According to r2SCAN+U shifted to the HSE06 gap, VTi2AlO6 [P1] has a refractive index at 589 nm nearly normal to the ab plane of 2.30, a refractive index at 589 nm in a direction 22° from the b axis of 3.20 and a refractive index at 589 nm in a direction 9° from the a axis of 3.97.